Computed values

hexagonal Bi2Ge2Te5 [P-3m1, trigonal] | r²SCAN+D4 | net magnetic moment: 0.00 μB per formula unit
Pt2PdNi6 [P42/mnm] | PBEsol | net magnetic moment: 5.14 μB per formula unit
ZnBeSe2 [R3m] | r²SCAN+rVV10 | net magnetic moment: 0.00 μB per formula unit
tetragonal Na3Ra5Pt [I4mm, tetragonal] | r2SCAN | net magnetic moment: 0.00 μB per formula unit
tetragonal TiNbCu3 [I4mm, tetragonal] | LDA | net magnetic moment: 0.00 μB per formula unit
orthorhombic Y6NiRu [Pmc21, orthorhombic] | r2SCAN | net magnetic moment: 0.25 μB per formula unit
Ba6Ru2N6O [R-3] | PBEsol (remark: other calculations of this phase find no net moment) | net magnetic moment: 1.90 μB per formula unit
cubic Bi2TiCoO6 [Fm-3m, cubic] | HSE06 (remark: doubtful: a missing or small moment may come from starting with too little spin, or none; another spin order may be lower) | net magnetic moment: 0.58 μB per formula unit
trigonal Mg4Nb2O9 [P-3c1, trigonal] | r²SCAN+rVV10 | net magnetic moment: 0.00 μB per formula unit
Ta5P4 [I4/m] | r2SCAN | net magnetic moment: 0.00 μB per formula unit
Pd14AgSb [I4/mmm] | r2SCAN | net magnetic moment: 0.00 μB per formula unit
orthorhombic Sc5Co2In4 [Pbam, orthorhombic] | r2SCAN (remark: the magnetic order is undecided) | net magnetic moment: 0.00 μB per formula unit
orthorhombic La4CoNi [Pmc21, orthorhombic] | r2SCAN | net magnetic moment: 0.00 μB per formula unit
tetragonal PaNiC2 [P4/nmm, tetragonal] | r2SCAN | net magnetic moment: 0.00 μB per formula unit
Sr3Nb2O7 [I4/mmm] | r2SCAN | net magnetic moment: 0.00 μB per formula unit
Cu2BeO2 [I4/mmm] | r²SCAN+U | net magnetic moment: 0.00 μB per formula unit
monoclinic MnOCl [P21/m, monoclinic] | r²SCAN+rVV10 | net magnetic moment: 0.00 μB per formula unit
tetragonal MnCo2Al2Ga2 [P4mm, tetragonal] | PBEsol (remark: another spin order may be lower) | net magnetic moment: 1.61 μB per formula unit
Ti2Cu3Al [P63/mmc] | PBEsol | net magnetic moment: 2.62 μB per formula unit
rhombohedral BaVF6 [R-3m, rhombohedral] | HISS (remark: another spin order may be lower) | net magnetic moment: 1.00 μB per formula unit
CrTi2Te4 [C2/m] | TASK | net magnetic moment: 6.00 μB per formula unit
hexagonal Ba3RhN3 [P63/m, hexagonal] | r2SCAN | net magnetic moment: 0.53 μB per formula unit
tetragonal CaNiO2 [P4/mmm, tetragonal] | PBEsol (remark: doubtful) | net magnetic moment: 0.45 μB per formula unit
orthorhombic GdTeCl [Pmmn, orthorhombic] | r²SCAN+rVV10 | net magnetic moment: 0.00 μB per formula unit